With r2SCAN+rVV10, we obtain for Np₂NaCl₈ in #2 an electron mass (at 3° from the normal to the bc plane) of 6.7 m_e and an electron mass (at 2° from c) of 16 m_e.

With r2SCAN+rVV10, we obtain for tellurium tetrabromide (TeBr₄) in #15 an electron mass (at 9° from [101]) of 0.77 m_e, an electron mass (at 23° from [10−1]) of 2.6 m_e and an electron mass (along b) of 5.7 m_e.